Crystal	Space group	System	Method	Result
tetragonal TiAgGa2	No. 119	-	PET-OMat-S (machine-learned potential)	lowest zone-center optical phonon frequency (negative if imaginary) 92.99 1/cm
MoSSe	-	ultrathin sheet, bilayer, one layer rotated by 180°, S directly above Se	vdW-DF-C09	interlayer binding energy of the bilayer 0.335 J m-2